{"compound": "Cu3 La2", "space_group": "Cmcm", "method": "r²SCAN", "formation energy [eV per atom]": -0.17}
{"compound": "NaCaAlSi2O7", "space_group": "Cmm2", "method": "r²SCAN", "formation energy [eV per atom]": -3.10}